ordered Zr₀.₅Ti₀.₅Ni (Amm2, #38) was studied in DFT-r2SCAN, where its energy above hull (E_hull) equals 39 meV per atom, its cohesive energy equals 5.31 eV/atom, its density of states at the Fermi energy equals 0.55 per eV per atom, its bare Sommerfeld coefficient equals 2.60 mJ/(mol K²) and its volumetric mass density equals 7.05 g/cm3.
Within DFT-r2SCAN, Ti₅CuS₁₀ (P1̄, #2) is found to have an energy above hull (E_hull) of 18 meV per atom, a cohesive energy of 4.98 eV/atom, a density of states at the Fermi energy of 0.37 per eV per atom, a bare Sommerfeld coefficient of 13.9 mJ/(mol K²) and a volumetric mass density of 3.51 g/cm3.
Y₂CaSi₆ (P6/mmm, #191) was studied in DFT-r2SCAN, where its energy above hull (E_hull) equals 93 meV per atom, its cohesive energy equals 4.74 eV/atom, its density of states at the Fermi energy equals 0.49 per eV per atom, its bare Sommerfeld coefficient equals 10.53 mJ/(mol K²) and its volumetric mass density equals 3.67 g/cm3.
Within DFT-r2SCAN, Rh₄Hf (I4/m, #87) is found to have an energy above hull (E_hull) of 97 meV per atom, a cohesive energy of 6.15 eV/atom, a density of states at the Fermi energy of 0.72 per eV per atom, a bare Sommerfeld coefficient of 8.50 mJ/(mol K²), a volumetric mass density of 13.17 g/cm3 and a formation energy E_f calculated with spin–orbit coupling (SOC) of -0.529 eV/atom.